First-principles data

Within PET-OMat-S (machine-learned potential), Zr$_5$S$_4$ in I4/m is found to have a volume of 20.4 Å³ per atom.

LaAcMgO4 in Cmcm was studied in r²SCAN, where its volume equals 14.1 Å³ per atom.

Ga$_6$RhCa in P4/mmm was studied in r²SCAN, where its volume equals 18.5 Å³ per atom.

NiCr2ZrO6 in R-3 was studied in r²SCAN+U, where its volume equals 10.6 Å³ per atom.

Hf$_2$PbSrO$_6$ in Imm2 ([001] axis strained uniaxially by +1%) was studied in PBEsol, where its volume equals 13.7 Å³ per atom.

ScCaNaBr$_6$ in P$\bar{3}$1c was studied in r²SCAN+rVV10, where its volume equals 30.2 Å³ per atom.

Within HSE06, PaNdC$_2$ in P2/m is found to have a volume of 17.9 Å³ per atom.

Zn$_2$AgAu$_3$ in P4/mmm was studied in r²SCAN, where its volume equals 16.2 Å³ per atom.

Within r²SCAN+rVV10, SiTe in R-3m is found to have a volume of 25.9 Å³ per atom.

SnBaSb$_2$ in I4/mcm was studied in r²SCAN+rVV10, where its volume equals 33.5 Å³ per atom.

PaIn$_2$NaSe$_4$ in P2/m was studied in r²SCAN+rVV10, where its volume equals 28.0 Å³ per atom.

Within PBEsol, GaInZnGeN$_4$ in Pm is found to have a volume of 12.4 Å³ per atom.